Simulation summary

| compound | symmetry | functional | mean Bader basin volume (Rb) [Å³] | mean Bader basin volume (Ag) [Å³] | mean Bader basin volume (Ti) [Å³] | mean Bader basin volume (Se) [Å³] |
|---|---|---|---|---|---|---|
| RbAg3TiSe4 | P-43m | r2SCAN+rVV10 | 30.4 | 26.0 | 10.7 | 35.8 |